crystal; symmetry; case; functional; remark; result; experiment
triclinic C24H30Dy2O18P6; P-1; -; r²SCAN+rVV10; -; electron effective mass 3.20 m0; -
rhombohedral AgCNS; R3m; -; DSH; -; calculated smallest direct gap 5.294 eV; -
Ruddlesden-Popper SrLa2Al2O7; I4/mmm; F on O's site, site 2b at 0 0 0.5, in the growth that favours it most; r²SCAN with HSE06 band edges; further charges may be stable; formation energy with the Fermi level at midgap -1.09 eV; -
cubic La3MgO; Pm-3m; -; r²SCAN+rVV10; -; mean atomic volume 26.6 Å³ per atom; -
lammerite (Cu3(AsO4)2); P21/c; -; DFT (r2SCAN); -; "shear modulus 49.5 GPa; E 129 GPa; negative ratio of transverse to axial strain 0.30; ρ 5.24 g/cm^3; bulk modulus of elasticity 109 GPa; universal elastic anisotropy index 0.26"; density 5.18 g/cm³ (lammerite)
cubic ZrRh3B; Pm-3m; -; DFT (r2SCAN); -; "opaque-surface solar absorptance α_sol 46 %; daylight transmission at 10 nm thickness 24 %; interband ε_2 averaged over 800–2500 nm 27"; -
orthorhombic Pb(SCN)Cl; Pnma; -; DFT (r2SCAN); -; bulk modulus K 31 GPa; -
tetragonal Ba2GaBi4; I4/mmm; -; r²SCAN+rVV10; -; ΔE_f -0.56 eV per atom; -
cubic Li2MgPb; Fm-3m; -; DFT (r2SCAN); -; "optical dielectric constant (real part, 633 nm) 36; dielectric loss factor ε″ at 633 nm wavelength 32"; -
rhombohedral CsMg4P3; R-3m; -; r²SCAN+rVV10; -; ΔE_f -0.78 eV per atom; -
tetragonal Ca8AgN4; I4/m; -; DFT (r2SCAN); -; electron count per formula unit in the interstitial region 0.22; -
monoclinic CaMgNbO4F; C2/c; -; DFT (r2SCAN); -; "energy above the convex hull 61 meV atom⁻¹; cohesive energy of the solid 6.05 eV per atom; ρ 3.75 g/cm^3"; -
monoclinic RbCl2; C2/m; -; BEEF-vdW; -; lowest Γ-point phonon frequency excluding acoustic modes (imaginary reported as negative) 27.91 cm-1; -
orthorhombic C5H3I2N; Fmm2; 2 GPa; r²SCAN+D4; -; electron effective mass 0.76 m0; -
G-phase Ti6Co7Al16; -; point defect H_{i}; DFT (r2SCAN); -; "binding energy of a single interstitial H atom 1.22 eV; volume occupied by a single inserted H atom 0.9 Å3; ΔM_tot of the cell on adding one H atom -0.73 μ_B"; -
orthorhombic ScRuH3; Cmc21; -; DFT (r2SCAN); -; "scandium electric field gradient (V_zz) 1.78 ×10²¹ V/m²; asymmetry parameter η of the Sc EFG tensor 0.64; abs(C_Q) for Sc 9.47 MHz; frequency of the uppermost Sc NQR line 1.94 MHz; ruthenium electric field gradient (V_zz) 12.0 ×10²¹ V/m²; asymmetry parameter η of the Ru EFG tensor 0.40"; -
trigonal Ge3Si2C; P3m1; point defect Si_{Ge}⁰ (next to 1 C), supercell of 54 atoms; DFT (PBEsol); -; N(E) within ~0.4 eV of E_F 0.135 states/eV per atom; -
tetragonal Ca4MgPd5; P4/mmm; -; DFT (r2SCAN); -; "shear modulus 23.8 GPa; E 63.6 GPa; negative ratio of transverse to axial strain 0.34; ρ 5.85 g/cm^3; bulk modulus of elasticity 65.7 GPa; universal elastic anisotropy index 0.53"; -
monoclinic NaTl3Pa2Te6; C2/m; -; r²SCAN+rVV10; -; "sodium electric field gradient (V_zz) 0.49 ×10²¹ V/m²; asymmetry parameter η of the Na EFG tensor 0.15; abs(C_Q) for Na 1.24 MHz; frequency of the uppermost Na NQR line 0.620 MHz"; -
Zr2Pt2GaSb; I-42d; Sb vacancy; hybrid DFT (HSE06); -; "(−2/−3) thermodynamic transition level above the valence band edge 1.30 eV; (−2/−3) thermodynamic transition level below the conduction band edge 0.11 eV"; -
cubic NiO2; Fm-3m; -; DFT (LDA); -; "N(E) within ~0.2 eV of E_F 0.722 states/eV per atom; average v_F 2.767 10⁵ m/s; relative energy E_rel (reference: P-3m1 structure) 423.8 meV atom⁻¹"; -
trigonal Ti3SSe3Te2; P3m1; -; r²SCAN+D3(BJ); -; lowest Γ-point phonon frequency excluding acoustic modes (imaginary reported as negative) 22.57 cm-1; -
tetragonal Sn2Hg2ZnS5; I-4m2; -; DFT (r2SCAN); -; ΔE_f -0.32 eV per atom; -
cubic CaSiO3 perovskite; -; 6 GPa; HSE06+BSE; -; index of refraction at 589 nm (excitons included) 1.942; CaSiO3 (wollastonite, P-1) at ambient pressure: refractive index 1.632 (at 589 nm, single listed value)
tetragonal FeRh4AgGa2; P4/mmm; -; DFT (PBEsol); -; net spin moment 0.56 μB per atom; -
tetragonal Sc3Ag2; P4/mmm; -; DFT (r2SCAN); -; "minimum Sc–Ag interatomic distance 2.94 Å; closest Sc–Sc contact distance 3.29 Å"; -
tetragonal In2AlSb3; I-4m2; point defect Va_{Sb}, 2c site at fractional coordinates (0, 0.5, 0.25), growth optimized for forming this defect; r²SCAN+rVV10 with HSE06 band edges; further charges may be stable; formation energy with the Fermi level at midgap 1.88 eV; -
orthorhombic SrAu2Al; Pnma; -; DFT (r2SCAN); -; "plasma energy 3.42 eV; rms electron group velocity at E_F 5.80 ×10⁵ m/s; product of electrical resistivity ρ and carrier mean free path λ 26.1 ×10⁻¹⁶ Ω m²; minimum plasma frequency 2.37 eV; ω_p,max 4.37 eV; product of resistivity and electron mean free path along the most favourable axis 17.1 ×10⁻¹⁶ Ω m²"; -
triclinic C12H14N2O3; P-1; -; r²SCAN+rVV10; -; "effective electron mass at 12° to the a direction 5.8 m0; m_e* at 5° from the (010) plane normal 16 m0; effective mass of electrons at an angle of 12° to the normal of the ab plane 26 m0"; -
orthorhombic TiMo5; Cmmm; -; DFT (r2SCAN); -; "C44 84.9 GPa; C55 76.6 GPa; C66 138 GPa"; -
rhombohedral Mn3SnBr8; R-3m; -; r²SCAN+U+rVV10; -; centre of gravity of the occupied Br 4p states with respect to the top of the valence band -2.95 eV; -
CoAuAl2; P4/mmm; -; DFT (r2SCAN); -; "mean Co Bader volume 18.5 Å3; mean Au Bader volume 23.7 Å3; mean Al Bader volume 6.3 Å3"; -